Simulation summary

Calculations on monoclinic La4Ni2Au [Cc] with r2SCAN yield a formation enthalpy of -0.4 eV atom⁻¹. With r2SCAN, we obtain for monoclinic Ti4Ta2In [C2/m] an energy width of the spin-wave spectrum of 710 meV. Calculations on orthorhombic Ag2NiCl6 [Pnnm] with HSE06 yield a calculated VBM–CBM gap of 0.5 eV. Calculations on La3NiFeS7 [P63] with r2SCAN yield a 5d-projected electron count per La site in the occupied bands of 1.7, a 4f-projected electron count per La site in the occupied bands of 0.2, an occupied La 4f band center relative to the valence band maximum of -1.60 eV, a 3d-projected electron count per Ni site in the occupied bands of 8.5, an occupied Ni 3d band center relative to the valence band maximum of -2.24 eV and a 3d-projected electron count per Fe site in the occupied bands of 6.2.